DFT results

| formula | space group | case | functional | remark | result |
|---|---|---|---|---|---|
| LaPtBr | P-3m1 | - | r²SCAN+D3(BJ) | - | highest phonon frequency at q = 0 for the cell used in the calculation 178.7 cm⁻¹ |
| AgPd3Se6 | P21/m | - | DFT (r2SCAN) | - | g(E_F) 0.25 per eV per atom |
| orthorhombic manganese cobalt boride MnCoB | #51 | - | DFT (r2SCAN) | - | mean atomic volume 9.3 Å³ per atom |
| hexagonal intermetallic Hf3Zr3FeAl2 | #189 | - | DFT (r2SCAN) | - | total DOS at the Fermi energy calculated with SOC 0.95 per eV per atom; atomization energy per atom with SOC 5.46 eV per atom |
| tetragonal magnesium manganese indium oxide MgMnInO4 | #91 | calculated at 300 K | r²SCAN+U | - | κ_lat (a axis) 15 W/m·K; phonon thermal conductivity along b 15 W/m·K; phonon thermal conductivity parallel to c 13 W/m·K |
| rhombohedral intermetallic CrMnFe6 | #166 | - | r²SCAN+SOC | - | magnetic anisotropy constant K -0.33 MJ/m³; magnetocrystalline energy -0.025 meV per magnetic atom; spin contribution to the magnetization 1.95 T |
| triclinic indium gallium titanium bromide In2GaTiBr6 | #2 | - | r²SCAN+U+rVV10 shifted to the HSE06 gap | - | calculated energy difference ΔE (absorption onset minus band gap) 0.27 eV; photon energy at which the direct absorption coefficient reaches 10 μm⁻¹ 3.17 eV; α_dir(589 nm) 0.00 per μm; ideal solar cell efficiency η (thickness L = 0.5 μm, direct absorption) 13.3 % |
| orthorhombic cesium gold niobium sulfide Cs2AuNbS4 | #70 | - | r²SCAN+rVV10 | - | mean atoms-in-molecules (AIM) basin volume for Cs 38.4 Å^3; mean atoms-in-molecules (AIM) basin volume for Au 24.7 Å^3; mean atoms-in-molecules (AIM) basin volume for Nb 13.8 Å^3; mean atoms-in-molecules (AIM) basin volume for S 32.6 Å^3 |
| monoclinic thallium manganese uranium telluride Tl2MnUTe4 | #10 | - | r²SCAN+rVV10 | - | mean Bader charge on thallium atoms 0.47 e; mean Bader charge on manganese atoms 1.03 e; mean Bader charge on uranium atoms 1.71 e; mean Bader charge on tellurium atoms -0.92 e |
| hafnium zirconium oxide HfZrO4 | #7 | nearest-neighbor W_Hf–V_Zr pair, ordered alloy structure | hybrid DFT (HSE06) | some electrons of W_Hf–v_Zr(-7) may be the host's own; W_Hf–v_Zr(-7) may not be converged; a level of W_Hf–v_Zr may be missing | metastable ε(6−/7−) − E_v 5.35 eV; metastable E_c − ε(6−/7−) 0.24 eV |
| Cs2Ni(NO3)4 | P-1 | - | r²SCAN+U and HSE06 | - | static dielectric constant ε_0 4.9 |
| hexagonal yttrium zirconium antimonide Y3ZrSb5 | #193 | - | r²SCAN+rVV10 | - | d_NN(Zr–Sb) 2.94 angstrom; distance between nearest antimony atoms 3.10 angstrom; d_NN(Y–Sb) 3.16 angstrom |
| tetragonal MgCdSi2As4 | #82 | - | DFT (r2SCAN) | - | wavenumber of the highest-lying longitudinal polar phonon 407 cm⁻¹ |
| TiV2O4 | Imma | - | DFT (r2SCAN) | without LO-TO splitting | highest Γ-point phonon frequency 658 cm⁻¹ |
| tetragonal Sn5Te4S | #139 | - | r²SCAN+rVV10 | - | mean atoms-in-molecules (AIM) basin volume for Sn 25.3 Å^3; mean atoms-in-molecules (AIM) basin volume for Te 36.7 Å^3; mean atoms-in-molecules (AIM) basin volume for S 29.9 Å^3 |
| triclinic GaPO2S2 | #1 | - | SevenNet-0 (machine-learned potential) | - | lowest q = 0 optical phonon frequency ν_opt (minus sign if imaginary) 93.45 cm⁻¹ |